Calculated properties

Within rVV10, 3R-MoS2 (R3m) is found to have a unit cell volume (hexagonal axes, Z = 3) of 166.2 Å³.